orthorhombic HfO4Zn2 (space group Cmmm) was studied in LDA, where its cell volume equals 158.8 Å³, its number of atoms in the cell equals 14 and its volume per atom equals 11.34 Å³. Within PBEsol, YP (space group Fm-3m) is found to have a cell volume V (Z = 4) of 175.9 Å³ and a volume per atom of 21.99 Å³.